Computed values

formula	symmetry	functional	result
CdZnTe2	P-4m2	r²SCAN+rVV10	Cd root mean square displacement (1D RMSD) at 0 K 0.047 Å; Zn root mean square displacement (1D RMSD) at 0 K 0.052 Å; Te root mean square displacement (1D RMSD) at 0 K 0.041 Å
Li2VSiO5	P4/nmm	r²SCAN+U	Li root mean square displacement (1D RMSD) at 0 K 0.096 Å; V root mean square displacement (1D RMSD) at 0 K 0.038 Å; Si root mean square displacement (1D RMSD) at 0 K 0.040 Å; O root mean square displacement (1D RMSD) at 0 K 0.058 Å